Computed values

| Formula | Symmetry | System | Theory | Result |
|---|---|---|---|---|
| Ba2Cu3O4F2 | I4/mmm | at 300 K | r²SCAN | phonon thermal conductivity (κ_ph) 2.1 W/mK; isotopically pure κ_ph 2.1 W/mK; lattice thermal conductivity of a polycrystal with 100 nm grains 2.0 W/mK; lattice heat diffusivity 0.87 mm²/s; isochoric volumetric heat capacity 2.44 MJ/(m³ K); heat-capacity-weighted anharmonic linewidth-to-frequency ratio in percent 6.3 |
| rhombohedral NiSn(BO3)2 | R-3, #148 | at 600 K | r2SCAN+U | phonon thermal conductivity (κ_ph) 8.0 W/mK; isotopically pure κ_ph 8.3 W/mK; lattice thermal conductivity of a polycrystal with 100 nm grains 5.7 W/mK; lattice heat diffusivity 2.2 mm²/s; isochoric volumetric heat capacity 3.68 MJ/(m³ K); heat-capacity-weighted anharmonic linewidth-to-frequency ratio in percent 1.9 |
| double perovskite Ca2CoWO6 | - | at 600 K | r2SCAN+U | lattice contribution to the thermal conductivity parallel to a 2.6 W/mK; phonon thermal conductivity along b 2.5 W/mK; c-axis lattice thermal conductivity 2.7 W/mK |
| orthorhombic ZnV3O8 | Iba2, #45 | at 300 K | r2SCAN+U | lattice contribution to the thermal conductivity parallel to a 1.7 W/mK; phonon thermal conductivity along b 2.0 W/mK; c-axis lattice thermal conductivity 2.5 W/mK |
| orthorhombic Ca3IrN3 | Cmcm, #63 | at 600 K | r²SCAN | phonon thermal conductivity (κ_ph) 2.9 W/mK; isotopically pure κ_ph 2.9 W/mK; lattice thermal conductivity of a polycrystal with 100 nm grains 2.2 W/mK; lattice heat diffusivity 1.1 mm²/s; isochoric volumetric heat capacity 2.53 MJ/(m³ K); heat-capacity-weighted anharmonic linewidth-to-frequency ratio in percent 3.8 |
| monoclinic Zn3TeS2 | Cc, #9 | at 600 K | r²SCAN | phonon thermal conductivity (κ_ph) 5.8 W/mK; isotopically pure κ_ph 5.9 W/mK; lattice thermal conductivity of a polycrystal with 100 nm grains 3.0 W/mK; lattice heat diffusivity 3.2 mm²/s; isochoric volumetric heat capacity 1.82 MJ/(m³ K); heat-capacity-weighted anharmonic linewidth-to-frequency ratio in percent 4.0 |
| monoclinic Al(SO4)F | C2/c, #15 | at 300 K | r²SCAN | phonon thermal conductivity (κ_ph) 7.8 W/mK; isotopically pure κ_ph 7.8 W/mK; lattice thermal conductivity of a polycrystal with 100 nm grains 6.3 W/mK; lattice heat diffusivity 3.3 mm²/s; isochoric volumetric heat capacity 2.36 MJ/(m³ K); heat-capacity-weighted anharmonic linewidth-to-frequency ratio in percent 1.6 |
| rhombohedral ordered Bi2Te1.5S1.5 | R3m, #160 | at 300 K | r2SCAN+rVV10 | phonon thermal conductivity (κ_ph) 1.6 W/mK; isotopically pure κ_ph 1.6 W/mK; lattice thermal conductivity of a polycrystal with 100 nm grains 1.2 W/mK; lattice heat diffusivity 1.2 mm²/s; isochoric volumetric heat capacity 1.33 MJ/(m³ K); heat-capacity-weighted anharmonic linewidth-to-frequency ratio in percent 4.3 |